Simulation summary

Formula	Symmetry	Theory	Shortest distance from O to its first shell of neighbours [Å]	Longest distance from O to its first shell of neighbours [Å]
GaAlSb₂O₈	#3	r2SCAN meta-GGA	1.895	2.065